Calculated properties

Within the Boltzmann equation for a metal (r2SCAN, scaled by Ziman's formula, with PBEsol's spin-orbit correction), ThRu3C (space group Pm-3m) is found to have a phonon-limited resistivity at 77 K by Ziman's formula in r2SCAN, with any correction for spin-orbit coupling of 1.97 μΩ cm.